Calculated properties

- C₄H₂CoN₂O₅S (No. 4): r2SCAN+rVV10 largest spin magnetic moment in an atom-centered sphere 2.57 μB, mean spin-splitting energy over the uppermost 1 eV of the occupied bands 0.009 eV, average spin splitting in the lowest 1 eV of unoccupied states 0.008 eV, energy difference E_non-AM − EAM between the most stable non-altermagnetic and altermagnetic orders 0.1 meV per magnetic atom